Simulation summary

| Compound | Symmetry | Theory | Result |
|---|---|---|---|
| Y5Ni2 | C2/c | r2SCAN | unit cell volume 718.5 Å³; number of atoms in the cell 28; volume per atom 25.66 Å³ |
| Sr4Hf3ZrO12 | P4/m | PBEsol | volume of the conventional unit cell 270.3 Å³; number of formula units Z 1; volume per atom 13.51 Å³ |
| In2Ga3AlAs6 | P2 | r2SCAN | cell volume V 294.2 Å³; number of formula units Z 1; volume per atom 24.52 Å³ |
| Mn2PdGe | P4/mmm | MS-B86bl | volume of the unit cell 58.97 Å³; number of atoms in the cell 4; volume per atom 14.74 Å³ |